Crystal & Symmetry & Functional & Result \\
\hline
BAlN2 & R3m & GGA-PBEsol & shear modulus (Hill average) 141.5 GPa; Young's modulus (Hill average) 357.8 GPa; elastic constant C11 433.7 GPa; elastic constant C12 174.2 GPa; elastic constant C13 100.9 GPa \\
HfHgCO & #156 & MACE-MPA-0 (machine-learned potential) & shear modulus (Hill average) 29.87 GPa; Young's modulus (Hill average) 82.64 GPa; elastic constant C11 170.5 GPa; elastic constant C12 100.8 GPa; elastic constant C13 87.10 GPa; elastic constant C33 174.2 GPa \\